Calculated properties

Crystal	Space group	Theory	States at the Fermi level [per eV per atom]
ScRhAl intermetallic	Pnma	DFT (r2SCAN)	0.57
LiAc2PtO6	P21/c	DFT (r2SCAN)	0.52
La$_3$Ru$_2$Ga$_2$ intermetallic	P2$_1$/m	DFT (r2SCAN)	0.75
francium protactinium oxide (Fr$_4$Pa$_3$O$_{10}$)	I4/mmm	DFT (r2SCAN)	0.37
Ta4PtC2	Cmcm	DFT (r2SCAN)	0.36
holmium molybdenum carbide (Ho$_2$Mo$_2$C$_3$)	C2/m	DFT (r2SCAN)	0.22
beryllium zirconium telluride (BeZrTe)	Cmmm	r²SCAN+rVV10	0.26
Sc$_2$TaRh$_3$ intermetallic	Cmmm	DFT (r2SCAN)	0.74
FeBe4Al	F-43m	DFT (r2SCAN)	0.26
Sc$_3$TaIr$_4$ intermetallic	I4/mmm	DFT (r2SCAN)	0.59
RhZn$_5$ intermetallic	P$\bar{6}$2m	DFT (r2SCAN)	0.35
La$_3$AgZn intermetallic	Cmcm	DFT (r2SCAN)	0.93
Ba2PdAu	P4/mmm	DFT (r2SCAN)	0.48
VBe$_{12}$ intermetallic	I4/mmm	DFT (r2SCAN)	0.14
YCoIr$_2$Ga$_4$ intermetallic	R$\bar{3}$m	DFT (r2SCAN)	0.41
YVRu$_2$ intermetallic	P4/mmm	DFT (r2SCAN)	0.65